DFT results

HISS gives TaAgCu4 (space group F-43m) a lowest optical phonon frequency at Γ (imaginary shown as negative) of 92.64 1/cm.